First-principles data

According to HSE06+SOC, tetragonal NdSH (space group P4/nmm) (remark: another spin order may be lower) has a net magnetic moment per f.u. of 2.94 Bohr magnetons.

According to r2SCAN, CaSc2Hf3Co4Bi4Te2 (space group P3m1) has a net magnetic moment per f.u. of 0.00 Bohr magnetons.

At the PBE level, tetragonal Ba2TiMnO6 (space group P4/mmm) (remark: not the ground state) shows a net magnetic moment per f.u. of 3.01 Bohr magnetons.

At the r²SCAN+U level, monoclinic Mn2VO4 (space group Cm) shows a net magnetic moment per f.u. of 0.00 Bohr magnetons.

At the r²SCAN+U level, monoclinic Li7Fe7Mo2O16 (space group C2/m) shows a net magnetic moment per f.u. of 11.00 Bohr magnetons.

At the r²SCANh level, Ra2LaBiO6 (space group R-3) shows a net magnetic moment per f.u. of 0.00 Bohr magnetons.

At the r²SCAN+U level, Sr2CdNpO6 (space group P21/c) shows a net magnetic moment per f.u. of 0.00 Bohr magnetons.

According to WC, C15 ZrCo2 (space group Fd-3m) has a net magnetic moment per f.u. of 0.00 Bohr magnetons.

At the PBE level, PbMnTeO6 (space group P312) shows a net magnetic moment per f.u. of 0.00 Bohr magnetons.

At the HSE06 level, trigonal ZrSnSe4 (space group P-3m1) shows a net magnetic moment per f.u. of 0.00 Bohr magnetons.

According to vdW-DF-cx, orthorhombic KBi (space group Pmma) has a net magnetic moment per f.u. of 0.00 Bohr magnetons.

According to r²SCAN+rVV10, orthorhombic Ti3GeO8 (space group Cmmm) has a net magnetic moment per f.u. of 0.00 Bohr magnetons.